Crystal; Method; Conduction band offset (MgS0.8125Se0.1875 relative to MgS0.9375Te0.0625) [eV]; Valence band offset (MgS0.9375Te0.0625 relative to MgS0.8125Se0.1875) [eV]; Calculated band gap E_g of MgS0.9375Te0.0625 [eV]; Calculated band gap E_g of MgS0.8125Se0.1875 [eV]
MgS0.9375Te0.0625/MgS0.8125Se0.1875 heterojunction, strained to GaAs (001); HSE06+SOC; -0.018; 0.493; 3.631; 4.106